Simulation summary

When BiGa₂Al(BO₃)₄ (space group C2) is calculated with r²SCAN (remark: signs depend on the cell's orientation), the electrooptic constant r32 is 0.48 pm/V and the electrooptic constant r63 is -0.43 pm/V.